First-principles data

| compound | symmetry | functional | remark | K/G | speed of longitudinal sound waves [km/s] | transverse sound velocity [km/s] | mean acoustic wave velocity [km/s] | Debye temperature T_D [K] | amorphous limit of the lattice thermal conductivity [W m⁻¹ K⁻¹] |
|---|---|---|---|---|---|---|---|---|---|
| ScZr2Ni2 | P4/mbm | r²SCAN | metallic, and in good metals electrons carry most of the heat | 3.41 | 5.10 | 2.34 | 2.64 | 301 | 0.80 |